Formula & Symmetry & Theory & Bulk modulus [GPa] \\
\hline
ScTi2Zn3 & P4/mmm, #123 & r2SCAN & 104 \\